Formula	Symmetry	Functional	Formation energy [eV/atom]
monoclinic ZnZr2Sb	No. 11	r²SCAN	-0.6
monoclinic La2N2S	No. 15	r²SCAN	-1.8
Ba3Pd2O7	I4/mmm	r²SCAN	-1.8
rhombohedral Mg3CaBa2F12	No. 166	r²SCAN	-3.9
orthorhombic B4P3Sb	No. 38	PBEsol	-0.1
antifluorite K2Te	-	HSE06	-1.1
monoclinic Au2CaP	No. 8	PBEsol	-0.6
rhombohedral InAu4Ca3	No. 166	r²SCAN	-0.7
Ce3TiSb5	P63/mcm	r²SCAN+rVV10	-1.1
NaOsBr6	C2/c	r²SCAN+rVV10	-0.6
orthorhombic Ir4LaSrGe4	No. 65	vdW-DF-C09	-0.7
orthorhombic TaYN2	No. 62	r²SCAN	-1.6
trigonal WB2S4	No. 164	r²SCAN+rVV10	-0.7
tetragonal RhRbF4	No. 140	r²SCAN	-2.3
trigonal AlMg2Sc6	No. 164	r²SCAN	0.0
Gd2Co5B4	Fmmm	r²SCAN	-0.4